Simulation summary

Within PET-OMat-S (machine-learned potential), HfZr2NbN4 [R-3m] is found to have a unit cell volume (hexagonal axes) of 281.4 Å³ and a number of formula units Z of 3.
MgCu2GeSe4 [I-42m] was studied in N12, where its unit-cell volume equals 357.7 Å³ and its number of formula units Z equals 2.
VP4 [C2/c] was studied in PET-MAD-S 1.6 (machine-learned potential), where its unit-cell volume (Z = 4) equals 313.8 Å³.
Within PBEsol, CuSbSn [F-43m] is found to have a cell volume V (12 atoms) of 269.8 Å³.
AuNaBr2 [R-3m] was studied in r2SCAN, where its volume of the unit cell (hexagonal axes, 12 atoms) equals 302.2 Å³.
Within rVV10, S [C2221] is found to have a cell volume V (8 atoms) of 197.1 Å³.
Within r²SCAN+D3, I [C2/m] is found to have a unit cell volume of 1604 Å³ and a number of atoms in the cell of 38.
NbScO4 [P-4m2] was studied in SevenNet-0 (machine-learned potential), where its conventional cell volume equals 64.43 Å³ and its number of formula units Z equals 1.
LiKTe [P63/mmc] was studied in PBE, where its unit-cell volume equals 190.9 Å³ and its number of formula units Z equals 2.
Al3CuNi2 [P2/m] was studied in HSE06, where its cell volume V (6 atoms) equals 73.14 Å³.
InZn2AgTe4 [I-42m] was studied in HSE06+D3, where its cell volume V equals 477.6 Å³ and its number of formula units Z equals 2.
ZnHg2CdTe4 [R3m] was studied in r2SCAN, where its conventional cell volume (hexagonal axes, 24 atoms) equals 650.3 Å³.
Al3Ga2SbP4 [Cm] was studied in r2SCAN, where its volume of the conventional unit cell equals 437.8 Å³ and its number of formula units Z equals 2.
Within r2SCAN, MgAu2Al [Fm-3m] is found to have a cell volume V of 265.9 Å³ and a number of atoms in the cell of 16.
CoTi [Pm-3m] was studied in MACE-MPA-0 (machine-learned potential), where its conventional cell volume (Z = 1) equals 26.54 Å³.
Within MACE-MPA-0 (machine-learned potential), A15 Mo3Ge [Pm-3n] is found to have a conventional cell volume of 122.6 Å³ and a number of atoms in the cell of 8.